DFT results

Li2Tl2MgF6 (R-3m)
functional: DFT (r2SCAN)
valence-band separation E_v1 − E_v2: 0.01 eV

Hf₂Ni₂GaBi (I4̄2d, no. 122)
functional: DFT (r2SCAN)
valence-band separation E_v1 − E_v2: 0.00 eV

Zn₂SnF₆ (P3̄1m, no. 162)
functional: DFT (r2SCAN)
valence-band separation E_v1 − E_v2: 1.83 eV

K₂NiF₆ (potassium hexafluoronickelate) (Fm3̄m, no. 225)
functional: r2SCAN+U
valence-band separation E_v1 − E_v2: 0.00 eV